Simulation summary

Formula  Space group  Theory  Result  observed
monoclinic LiY3Si2O8F2  C2/c, No. 15  r²SCAN  shear modulus G 68.0 GPa; tensile modulus 171 GPa; Poisson coefficient 0.26; ρ 4.36 g/cm³; bulk modulus 116 GPa; universal elastic anisotropy index 0.11  -
PdInSb  F-43m  r²SCAN+rVV10  shear modulus G 23 GPa; tensile modulus 64 GPa  -
rhombohedral Ca2LaSbO6  R-3, No. 148  r²SCAN  shear modulus G 62.7 GPa; tensile modulus 162 GPa; Poisson coefficient 0.29; ρ 5.01 g/cm³; bulk modulus 126 GPa; universal elastic anisotropy index 0.41  -
orthorhombic YAsTe  Pnma, No. 62  r²SCAN  shear modulus G 46 GPa; tensile modulus 112 GPa  -
rhombohedral PbBi6Te10  R-3m, No. 166  r²SCAN+rVV10  shear modulus G 19.2 GPa; tensile modulus 47.7 GPa; Poisson coefficient 0.24; ρ 7.66 g/cm³; bulk modulus 29.1 GPa; universal elastic anisotropy index 1.7  -
tetragonal Sc3Hf2Co2Pd4In2Sb3  I-4m2, No. 119  r²SCAN+rVV10  shear modulus G 54 GPa; tensile modulus 141 GPa  -
orthorhombic NaSrVO4  Cmcm, No. 63  r²SCAN  shear modulus G 24 GPa; tensile modulus 63 GPa  -
Hf3AlC2 MAX phase  P63/mmc, No. 194  r²SCAN  shear modulus G 131 GPa; tensile modulus 311 GPa; Poisson coefficient 0.19; ρ 10.6 g/cm³; bulk modulus 164 GPa; universal elastic anisotropy index 0.04  density = 10.65 g/cm³ (theoretical density from lattice parameters)
monoclinic InV3O9  C2/c, No. 15  r²SCAN+U  shear modulus G 21 GPa; tensile modulus 52 GPa  -
Ag2ZnSiS4  Pc  r²SCAN  shear modulus G 20 GPa; tensile modulus 56 GPa  -
Y5InSe4  I4/m  r²SCAN+rVV10  shear modulus G 44.4 GPa; tensile modulus 111 GPa; Poisson coefficient 0.25; ρ 5.83 g/cm³; bulk modulus 74.9 GPa; universal elastic anisotropy index 1.4  -
tetragonal CaScPt2Ga  I-4m2, No. 119  r²SCAN  shear modulus G 26.3 GPa; tensile modulus 72.6 GPa; Poisson coefficient 0.38; ρ 8.94 g/cm³; bulk modulus 102 GPa; universal elastic anisotropy index 1.2  -
Pd3ScO6  Cmmm  r²SCAN  shear modulus G 63.3 GPa; tensile modulus 172 GPa; Poisson coefficient 0.36; ρ 6.71 g/cm³; bulk modulus 205 GPa; universal elastic anisotropy index 0.82  -
monoclinic SrGe(AsO4)2  C2/m, No. 12  r²SCAN  shear modulus G 50.9 GPa; tensile modulus 124 GPa; Poisson coefficient 0.22; ρ 4.62 g/cm³; bulk modulus 64.5 GPa; universal elastic anisotropy index 0.89  -
monoclinic Ti2GeSi  P21/m, No. 11  r²SCAN  shear modulus G 91 GPa; tensile modulus 227 GPa  -
monoclinic Y6SnAs2Te3  C2/m, No. 12  r²SCAN+rVV10  shear modulus G 43.4 GPa; tensile modulus 108 GPa; Poisson coefficient 0.24; ρ 5.92 g/cm³; bulk modulus 69.1 GPa; universal elastic anisotropy index 1.0  -